Computed values

Formula, Symmetry, Case, Functional, Result
Sn2Si7C, R3m, -, DFT (PBEsol), density of states within about 0.2 eV of the Fermi energy 0.119 states/eV per atom; shear modulus (VRH average) 48.41 GPa; aggregate Young's modulus Y (VRH) 122.3 GPa; C11 153.4 GPa; C12 49.20 GPa; C13 46.76 GPa
C14 LuTc2, -, -, r²SCAN+rVV10, net magnetization 0.00 μB/atom
K2Ti3Cl9, P-1, -, r²SCAN+U+rVV10, potassium 3p occupation number per atom 6.0; occupied K 3p band center relative to the valence band maximum -13.07 eV; titanium 3d occupation number per atom 2.5; occupied Ti 3d band center relative to the valence band maximum -2.12 eV; chlorine 3p occupation number per atom 5.5; occupied Cl 3p band center relative to the valence band maximum -3.58 eV
CrAgIn8, P4/nmm, -, DFT (r2SCAN), enthalpy of formation 0.02 eV/atom
Cs2NaMnH6, P-3m1, +3% biaxial strain in the (0001) plane, MACE-MPA-0 (machine-learned potential), cell volume per atom 19.9 Å³ per atom
InAlS3, Cmc21, -, r²SCAN and r²SCAN+rVV10, largest linear electro-optic coefficient 2.19 pm/V; largest product of the cubed refractive index and the Pockels coefficient 40.0 pm/V; largest electro-optic n³r normalised to the permittivity along the field 2.99 pm/V
BaMgZn3, P42/mmc, -, DFT (r2SCAN), ρλ along the worst axis 18.1 ×10⁻¹⁶ Ω m²
"I4/mmm Bi2O2Se(101)/Fd-3m Si(100), lattice match 4", -, -, r²SCAN+rVV10, ideal work of separation 1.37 J/m2; shortest nearest-neighbour distance across the interface 1.63 angstrom; interface dipole Δ -1.10 eV
La12Co5S, C2/m, -, r²SCAN+rVV10, sulfur 3p occupation number per atom 4.4; S 3p-band center vs. E_F (occupied states) -4.52 eV
Co3CuBeSi3, R3, -, DFT (r2SCAN), density ρ 6.60 g/cm3; E_hull (compound itself excluded from the hull) 97 meV per atom; cohesive energy per atom 4.79 eV/atom; DOS at the Fermi level 0.19 per eV per atom
LuFe6Sn6, P6/mmm, -, DFT (r2SCAN), mean atoms-in-molecules (AIM) basin volume for Lu 15.1 Å3; mean atoms-in-molecules (AIM) basin volume for Fe 13.5 Å3; mean atoms-in-molecules (AIM) basin volume for Sn 21.5 Å3
ZrNbMn3Ga, P-3m1, "double counting: fixed, bands: r2scan, kelvin: 600", r²SCAN+DMFT at 600 K with a fixed double counting, magnetic-ion PDOS normalized to the total DOS at the poorer DMFT gap edge (0 when the gap is absent or determined by a wide band) 0.00 %